Calculated properties

compound	symmetry	method	real dielectric function ε1(633 nm)	imaginary dielectric function ε2(633 nm)
Sc₆PS₅	C2/m	r2SCAN	-3.6	2.3